Simulation summary

Within optB88-vdW, Pt2Pd [I4/mmm] is found to have a cell volume V (Z = 2) of 93.33 Å³. Within rev-vdW-DF2, VTe2 [P63mc] is found to have a unit cell volume of 150.9 Å³, a number of atoms in the cell of 6 and a volume per atom of 25.15 Å³. Within r²SCAN+rVV10, Cs3Au3P2 [No. 166] is found to have a unit cell volume (hexagonal axes, Z = 3) of 749.3 Å³. Within HSE06 hybrid DFT, AlNbO4 [I41md] is found to have a conventional cell volume (Z = 4) of 245.8 Å³. Within DFT (PBE), Al2PSb [No. 115] is found to have a volume of the conventional unit cell of 100.8 Å³, a number of formula units Z of 1 and a volume per atom of 25.19 Å³. GaAlSb2 [P3m1] was studied in PET-OMAD-S (machine-learned potential), where its unit cell volume equals 115.3 Å³, its number of atoms in the cell equals 4 and its volume per atom equals 28.82 Å³. Within r2SCAN meta-GGA, Sr(IO3)2 (strontium iodate) [No. 2] is found to have a volume of the unit cell (Z = 4) of 580.7 Å³ and a volume per atom of 16.13 Å³. Within HSE06 hybrid DFT, Li3PdGa2Al3 [P-62m] is found to have a unit cell volume (9 atoms) of 138.7 Å³. YIr2Ge2 [No. 129] was studied in r2SCAN meta-GGA, where its conventional cell volume equals 177.2 Å³ and its number of formula units Z equals 2. Within rVV10, Ti2SSeTe2 [No. 6] is found to have a volume of the unit cell (6 atoms) of 148.2 Å³. Within r2SCAN meta-GGA, Ca2Ir12Si7 [No. 174] is found to have a unit cell volume of 312.9 Å³ and a number of formula units Z of 1. Within r2SCAN meta-GGA, Mn3VN4 [No. 221] is found to have a volume of the conventional unit cell of 72.88 Å³ and a number of formula units Z of 1. Within DFT-LDA, cubic PbTiO3 [Pm-3m] is found to have a unit cell volume (5 atoms) of 58.57 Å³. SrCaAl4O8 [No. 4] was studied in r2SCAN meta-GGA, where its cell volume equals 373.5 Å³ and its number of atoms in the cell equals 28. InAsP2Se6 [No. 4] was studied in r2SCAN meta-GGA, where its unit cell volume equals 551.8 Å³ and its number of formula units Z equals 2. Within DFT (PBEsol), CaAg2Ga2 [No. 129] is found to have a unit-cell volume of 200.5 Å³ and a number of formula units Z of 2. Mg2Pb [Fm-3m] was studied in r²SCAN+D4, where its unit cell volume equals 315.2 Å³, its number of formula units Z equals 4 and its volume per atom equals 26.27 Å³. Within SevenNet-l3i5 (machine-learned potential), Mg4Sc4ZnNi [Cmmm] (remark: doubtful: it relaxed to a cell whose proportions differ from the given one's by over 8%) is found to have a unit-cell volume (Z = 2) of 425.0 Å³ and a volume per atom of 21.25 Å³. Within r²SCAN+U, Cr3VO6 [No. 146] is found to have a unit-cell volume (hexagonal axes, 30 atoms) of 294.9 Å³. Within DFT (PBEsol), Y8FeSb3Se4 [No. 166] is found to have a unit-cell volume (hexagonal axes) of 1209 Å³ and a number of atoms in the cell of 48. KIn2ClBr2 [No. 139] was studied in DFT (PBEsol), where its unit-cell volume equals 396.7 Å³, its number of formula units Z equals 2 and its volume per atom equals 33.06 Å³. In3AlP2N2 [No. 38] was studied in PET-MAD-S 1.6 (machine-learned potential), where its conventional cell volume (16 atoms) equals 299.8 Å³ and its volume per atom equals 18.74 Å³. PbCdTe2 [No. 115] was studied in WC, where its cell volume (8 atoms) equals 322.3 Å³ and its volume per atom equals 40.29 Å³. Ti3Ni3InGa2 [Amm2] was studied in r2SCAN meta-GGA, where its unit cell volume equals 258.7 Å³ and its number of atoms in the cell equals 18.